{"formula": "CuAl₃As₂Se₂", "sg": "P4̄m2, tetragonal", "case": "face: (1 1 4)", "xc": "a learned potential, on slabs that it relaxed and DFT didn't", "mean surface energy γ of the equilibrium morphology (slabs relaxed by ML force field, not by DFT) [J m⁻²]": 0.68, "relative area of the predominant {hkl} family on the equilibrium crystal shape (ECS), from MLIP-optimized slabs without DFT reoptimization [%]": 40, "flatness of the Wulff polyhedron based on surface slabs relaxed only with a machine-learned force field": 2.17, "elongation of the equilibrium crystal shape from slabs relaxed with a machine-learned potential rather than DFT": 1, "sphericity Ψ of the Wulff construction from slabs optimized with a machine-learned interatomic potential and not with DFT": 0.83, "A({114})/A_total in the Wulff construction (slabs relaxed by MLIP only, not DFT) [%]": 33}
{"formula": "CaEr3Co7Si7", "sg": "P4/nmm", "xc": "a learned potential, on slabs that it relaxed and DFT didn't", "mean surface energy γ of the equilibrium morphology (slabs relaxed by ML force field, not by DFT) [J m⁻²]": 1.15, "relative area of the predominant {hkl} family on the equilibrium crystal shape (ECS), from MLIP-optimized slabs without DFT reoptimization [%]": 64, "flatness of the Wulff polyhedron based on surface slabs relaxed only with a machine-learned force field": 3.75, "elongation of the equilibrium crystal shape from slabs relaxed with a machine-learned potential rather than DFT": 1, "sphericity Ψ of the Wulff construction from slabs optimized with a machine-learned interatomic potential and not with DFT": 0.70}